{"formula": "BaSrCuO3", "sg": "Imm2", "xc": "r2SCAN", "distance to the next valence band of its spin [eV]": 0.77}
{"formula": "Zn2Ge2AsP3", "sg": "C2", "xc": "r2SCAN", "lattice thermal conductivity along a at 300 K by the Boltzmann equation in r2SCAN [W/(m K)]": 27.54, "lattice thermal conductivity along b at 300 K by the Boltzmann equation in r2SCAN [W/(m K)]": 25.76, "lattice thermal conductivity along c at 300 K by the Boltzmann equation in r2SCAN [W/(m K)]": 29.72, "free path beyond which half of the heat is carried at 300 K by the Boltzmann equation in r2SCAN [nm]": 361.4, "mean lattice thermal conductivity with one isotope of each element at 300 K by the Boltzmann equation in r2SCAN [W/(m K)]": 29.48, "share of the heat-carrying phonons' scattering that is by four-phonon collisions at 300 K by the Boltzmann equation in r2SCAN [%]": 7.2}
{"formula": "CsSc2S3", "sg": "P-3m1", "xc": "r2SCAN", "volume [Å³ per atom]": 22.9}
{"formula": "Sr3Ca3SnS8", "sg": "R-3m", "xc": "r2SCAN+rVV10", "field gradient Vzz (Sr) [×10²¹ V/m²]": -3.04, "field gradient's asymmetry (Sr)": 0.98, "quadrupole coupling size (Sr) [MHz]": 22.5, "highest NQR line (Sr) [MHz]": 3.43, "field gradient Vzz (Ca) [×10²¹ V/m²]": 1.15, "field gradient's asymmetry (Ca)": 0.62}
{"formula": "Cr4GaC2As", "sg": "P-6m2", "xc": "r2SCAN", "reflectance (450 nm) [%]": 47, "reflectance (550 nm) [%]": 51, "reflectance (633 nm) [%]": 55, "reflectance (650 nm) [%]": 54}
{"formula": "Cr3FeAs4", "sg": "P2/m", "xc": "r2SCAN", "electrons per atom (filled shells, As 4p)": 3.8, "band centre from the Fermi level (filled shells, As 4p) [eV]": -3.49}
{"formula": "Ba5Fe4S11(100) surface", "sg": "Pmn21", "case": "terminated by S over Ba and BaS, from the bulk band edges", "xc": "HSE06", "surface electron affinity [eV]": 2.71}
{"formula": "Li4HF3", "sg": "Pm-3m", "case": "sheared by +0.75% between the [110] and [001] axes", "xc": "r2SCAN+D4", "lowest optical phonon at the zone centre (negative if imaginary) [cm⁻¹]": 247.6, "mean electronic relative permittivity": 2.228, "long-wavelength refractive index (mean over directions)": 1.493}